Computed values

Crystal, Space group, Case, Functional, Remark, Result
monoclinic HfO2, -, "missing O atom, 4e (0.43, 0.17, 0.66)", r2SCAN with HSE06 band edges, further charges may be stable, emission linewidth at room temperature for hole capture by the +1 charge state 0.66 eV
wurtzite GaN, P63mc, Ti on Ga's site, DD-RSH-CAM, further charges may be stable, emission linewidth at room temperature for hole capture by the 0 charge state 0.61 eV
W2InAgO8, P2/c, substitutional Tm on the Ag site, r2SCAN with HSE06 band edges, further charges may be stable, emission linewidth at room temperature for hole capture by the +1 charge state 0.56 eV
ZnDy2S4, Pnma, "antisite Zn on the Dy sublattice, Wyckoff site 4a, x = 0, y = 0, z = 0", r2SCAN with HSE06 band edges, -, 300 K emission peak width (FWHM) for capture of a CBM electron by the 0 charge state 0.44 eV
Cu2SrGeS4, P3221, substitutional Cr on the Cu site, r2SCAN with HSE06 band edges, -, 300 K emission peak width (FWHM) for capture of a CBM electron by the +1 charge state 0.28 eV
Te2SeO7, Pmn21, "substitutional C on the O site, Wyckoff site 2a, x = 0, y = 0.66, z = 0.56", r2SCAN+rVV10 with HSE06 band edges, -, 300 K emission peak width (FWHM) for capture of a CBM electron by the +2 charge state 0.71 eV
NiAs-type BaO, -, missing O atom, r2SCAN with HSE06 band edges, further charges may be stable, emission linewidth at room temperature for hole capture by the +1 charge state 0.45 eV
Mg2P2Se6, R-3, substitutional Br on the Se site, r2SCAN+rVV10 with HSE06 band edges, -, emission linewidth at room temperature for hole capture by the -1 charge state 0.39 eV